First-principles data

According to r²SCAN+rVV10, Y4GeAsTe2 (P2/m) (remark: metallic, and in good metals electrons carry most of the heat) has a Pugh ratio (K/G) of 1.52, a longitudinal acoustic velocity of 4.79 km/s, a vt of 2.83 km/s, an average speed of sound of 3.14 km/s, a characteristic Debye temperature Θ of 312 K and a glass limit of κ_lat of 0.65 W/(m K).

According to DFT-r2SCAN, Hf₈CN₄ (No. 166) (remark: metallic, and in good metals electrons carry most of the heat) has a Pugh ratio (K/G) of 1.97, a longitudinal acoustic velocity of 5.09 km/s, a vt of 2.80 km/s, an average speed of sound of 3.12 km/s, a characteristic Debye temperature Θ of 382 K and a glass limit of κ_lat of 1.0 W/(m K).

At the DFT-r2SCAN level, Sr₂PdPt₃ (No. 166) (remark: metallic, and in good metals electrons carry most of the heat) shows a Pugh ratio (K/G) of 2.45, a longitudinal acoustic velocity of 3.93 km/s, a vt of 2.02 km/s, an average speed of sound of 2.26 km/s, a characteristic Debye temperature Θ of 248 K and a glass limit of κ_lat of 0.60 W/(m K).

At the DFT-r2SCAN level, Mg₃WN₄ (No. 31) shows a Pugh ratio (K/G) of 2.10, a longitudinal acoustic velocity of 6.48 km/s, a vt of 3.50 km/s, an average speed of sound of 3.91 km/s, a characteristic Debye temperature Θ of 496 K and a glass limit of κ_lat of 1.4 W/(m K).

According to r²SCAN+rVV10, MnCr₄Te₈ (No. 166) (remark: metallic, and in good metals electrons carry most of the heat) has a Pugh ratio (K/G) of 2.02, a longitudinal acoustic velocity of 3.33 km/s, a vt of 1.82 km/s, an average speed of sound of 2.03 km/s, a characteristic Debye temperature Θ of 204 K and a glass limit of κ_lat of 0.44 W/(m K).

At the DFT-r2SCAN level, Nd₃NS₃ (No. 62) shows a Pugh ratio (K/G) of 1.86, a longitudinal acoustic velocity of 4.33 km/s, a vt of 2.42 km/s, an average speed of sound of 2.70 km/s, a characteristic Debye temperature Θ of 281 K and a glass limit of κ_lat of 0.63 W/(m K).

According to r²SCAN+U+rVV10, cesium chromium tribromide (CsCrBr₃) (No. 15) has a Pugh ratio (K/G) of 2.20, a longitudinal acoustic velocity of 2.53 km/s, a vt of 1.34 km/s, an average speed of sound of 1.50 km/s, a characteristic Debye temperature Θ of 141 K and a glass limit of κ_lat of 0.29 W/(m K).

According to DFT-r2SCAN, HfTa₆Sn₆ (No. 191) (remark: metallic, and in good metals electrons carry most of the heat) has a Pugh ratio (K/G) of 1.51, a longitudinal acoustic velocity of 4.47 km/s, a vt of 2.65 km/s, an average speed of sound of 2.94 km/s, a characteristic Debye temperature Θ of 318 K and a glass limit of κ_lat of 0.72 W/(m K).

At the DFT-r2SCAN level, hexaindium heptasulfide (In₆S₇) (No. 11) shows a Pugh ratio (K/G) of 2.00, a longitudinal acoustic velocity of 3.86 km/s, a vt of 2.11 km/s, an average speed of sound of 2.36 km/s, a characteristic Debye temperature Θ of 245 K and a glass limit of κ_lat of 0.55 W/(m K).

At the r²SCAN+rVV10 level, LaPdSb3 (Pbcm) (remark: metallic, and in good metals electrons carry most of the heat) shows a Pugh ratio (K/G) of 2.01, a longitudinal acoustic velocity of 4.00 km/s, a vt of 2.19 km/s, an average speed of sound of 2.44 km/s, a characteristic Debye temperature Θ of 245 K and a glass limit of κ_lat of 0.53 W/(m K).

According to DFT-r2SCAN, Mn2Pd5Pt2 (P-1) (remark: metallic, and in good metals electrons carry most of the heat) has a Pugh ratio (K/G) of 2.85, a longitudinal acoustic velocity of 4.53 km/s, a vt of 2.22 km/s, an average speed of sound of 2.49 km/s, a characteristic Debye temperature Θ of 301 K and a glass limit of κ_lat of 0.82 W/(m K).

According to r²SCAN+rVV10, TlAuH₂Cl₈ (No. 2) has a Pugh ratio (K/G) of 2.08, a longitudinal acoustic velocity of 2.12 km/s, a vt of 1.15 km/s, an average speed of sound of 1.28 km/s, a characteristic Debye temperature Θ of 131 K and a glass limit of κ_lat of 0.29 W/(m K).

At the DFT-r2SCAN level, Ta3MoCr8 (P3m1) (remark: metallic, and in good metals electrons carry most of the heat) shows a Pugh ratio (K/G) of 3.22, a longitudinal acoustic velocity of 5.86 km/s, a vt of 2.75 km/s, an average speed of sound of 3.09 km/s, a characteristic Debye temperature Θ of 387 K and a glass limit of κ_lat of 1.1 W/(m K).

According to r²SCAN+rVV10, C₁₀H₁₂N₂O₆SZn (No. 15) has a Pugh ratio (K/G) of 2.70, a longitudinal acoustic velocity of 4.18 km/s, a vt of 2.08 km/s, an average speed of sound of 2.34 km/s, a characteristic Debye temperature Θ of 327 K and a glass limit of κ_lat of 1.0 W/(m K).

At the r²SCAN+rVV10 level, Y₃Ru₂ (No. 139) (remark: metallic, and in good metals electrons carry most of the heat) shows a Pugh ratio (K/G) of 2.12, a longitudinal acoustic velocity of 4.28 km/s, a vt of 2.30 km/s, an average speed of sound of 2.57 km/s, a characteristic Debye temperature Θ of 271 K and a glass limit of κ_lat of 0.62 W/(m K).

At the r²SCAN+rVV10 level, Ni2CrSe6 (C2/m) (remark: metallic, and in good metals electrons carry most of the heat) shows a Pugh ratio (K/G) of 5.10, a longitudinal acoustic velocity of 3.15 km/s, a vt of 1.24 km/s, an average speed of sound of 1.41 km/s, a characteristic Debye temperature Θ of 155 K and a glass limit of κ_lat of 0.43 W/(m K).